Calculated properties

Compound  Space group  Method  Result
monoclinic Ti<sub>2</sub>HfTaC<sub>2</sub>N<sub>2</sub>  No. 12  SevenNet-0 (machine-learned potential)  volume of the unit cell 345.1 Å³; number of atoms in the cell 32
orthorhombic ZrCoNiCu  No. 47  SevenNet-0 (machine-learned potential)  volume of the unit cell (Z = 1) 54.75 Å³
tetragonal CuMgZnAlS<sub>4</sub>  No. 82  DFT (LDA)  volume of the unit cell 302.8 Å³; number of formula units Z 2
monoclinic Mg<sub>8</sub>NiRh<sub>2</sub>  No. 12  DFT-r2SCAN  volume of the unit cell (Z = 2) 379.5 Å³; volume per atom 17.25 Å³